AuCu3-type YSn3 (No. 221); r2SCAN with the coupling to phonons; r2SCAN Sommerfeld coefficient: 11.99 mJ/(mol K²)
Ba3 Hg1 Sn2 (No. 31); r2SCAN+rVV10; cell volume per atom: 38.5 Å³/atom
Cs2 H4 Mg1 (No. 62); r2SCAN+rVV10; E_f: -0.32 eV per atom
fluorite-type LaH2 (No. 225); PBE+SOC; near-Fermi-level density of states (DOS, window half-width ≈ 0.2 eV): 0.319 states/eV per atom; average Fermi velocity: 5.058 10⁵ m/s
Mo1 O9 Po3 (No. 148); r2SCAN+rVV10; E_f: -1.39 eV per atom
O6 Sr2 V1 W1 (No. 87); r2SCAN+rVV10; ρ_calc: 6.91 g/cc; energy relative to the most stable decomposition products: -36 meV per atom; atomization energy per atom: 6.42 eV per atom; N(EF): 0.09 per eV per atom
CaLuSe2 (R-3m); r2SCAN meta-GGA; net magnetic moment μ: 0.00 μB per atom
Ba1 Bi1 Cs1 (No. 189); HSE06 hybrid DFT; theoretical smallest direct gap: 0.68 eV
B3PAsSb (Imm2); PBEsol+D3; harmonic average of the effective mass of holes over crystal directions: 0.237 m0
2H-SiC (No. 186), at 1.5 GPa; DFT (PBE); lowest optical phonon frequency at Γ (imaginary shown as negative): 257.0 cm-1
Cl1 Ir1 Te1 (No. 198); r2SCAN+D4; net magnetic moment μ: 0.00 μB per atom
tetragonal MgH2, +4.5% shear strain between [001] and [100]; HSE06@PBE; theoretical electronic band gap: 4.71 eV
solid solution of 40 mol% AlSb in GaSb, Cd-doped at a level of 10^17 cm⁻³, after growth at 600 °C with anion share 0.4; VASP (PBEsol); common logarithm of the number of holes per cubic centimeter: 17.61; EA − EV: 0.0206 eV; log10 of the compensating charge density in cm⁻³: 13.92; dopant supersaturation: -0.762 eV
Ho1 Te3 (No. 63); vdW-DF3-opt2 (remark: 4f levels left out); theoretical electronic band gap: 0.00 eV
ordered Hg0.5Cd0.5Se (No. 160); DFT (PBEsol); compression modulus: 52 GPa
I1 Nb1 O2 (No. 62); r2SCAN+rVV10, averaged at 300 K; direction-averaged hole mass: 0.94 m0